rhombohedral ordered In0.6Ga0.4As0.8Sb0.2 [R3m, rhombohedral], +2% equibiaxial strain in (0001), other strain components zero by MACE-MPA-0 (machine-learned potential) → lowest zone-centre optic mode frequency (negative when imaginary) 29.83 cm⁻¹
Hg3CdS4 [Pmn21], interstitial H by HSE06 → donor level (+1/0) above Ev 0.89 eV, donor level (+1/0) below Ec 0.00 eV
monoclinic RbCrP2Se5S2 [C2, monoclinic] by r2SCAN+rVV10 → formation energy per atom -0.6 eV/atom
tetragonal DyPt2Ge2 [P4/nmm, tetragonal] by r2SCAN (remark: In frozen waves, with the same functional and other k-points, the mode nearest to the one at 153 cm⁻¹ lies at 163, so that frequency is doubtful) → pressure coefficient of the highest-frequency mode 4.2 cm-1/GPa, Grueneisen coefficient of the highest-lying vibrational mode 2.34, γ_min for phonon modes with ω ≥ 50 cm-1 1.6, B 146 GPa
tetragonal Ga3NP2 [I-4m2, tetragonal], neutral P-site vacancy, 30-atom cell, chemical potentials of the pure elements by HSE06 (remark: doubtful: it includes the strain energy of another functional's geometry) → defect formation enthalpy ΔHf 2.7 eV
monoclinic NaFe2Mo2O8(OH)·H2O [Cm, monoclinic] by r2SCAN+U → number of electrons in occupied 1s states per H atom 0.3, DOS-weighted average of E − E_VBM over occupied H 1s states -8.40 eV
LaAlxSc1−xO3 (x = 0.5)/SrZrxSn1−xO3 (x = 0.5) heterojunction, strained to GdScO3 (001) by a dielectric-dependent hybrid with spin–orbit coupling (remark: this method failed a lab check: barrier for electrons) → conduction band discontinuity ΔEc (positive if higher in SrZr0.5Sn0.5O3) -0.089 eV
rhombohedral Y2ScInS6 [R3, rhombohedral], Zr on the Y site, under growth conditions most conducive to the defect, on the 3a site at (0, 0, 0) by r2SCAN with HSE06 band edges (remark: further charges may be stable) → E_form (EF at midgap) -0.25 eV
tetragonal LiSr2AgO4 [P4/mmm, tetragonal] by HSE03+SOC → lowest zone-centre optic mode frequency (negative when imaginary) 95.25 cm⁻¹
Cs2NaGaF6 [R-3m], holes by r2SCAN with spin–orbit coupling (remark: The holes are so heavy that they may hop rather than move in bands, which the calculation assumes) → thermoelectric power at 900 K and a carrier density of 1e+18 cm⁻³ 943 μV/K, thermoelectric power at 900 K and a carrier density of 1e+19 cm⁻³ 745 μV/K, thermoelectric power at 900 K and a carrier density of 1e+20 cm⁻³ 547 μV/K, thermoelectric power at 900 K and a carrier density of 1e+21 cm⁻³ 349 μV/K
rhombohedral KAg2BiCl6 [R-3, rhombohedral] by r2SCAN → static dielectric constant κ 9
monoclinic AgNiCo3O8 [C2/m, monoclinic] by r2SCAN+U → atomic volume 11 Å^3/atom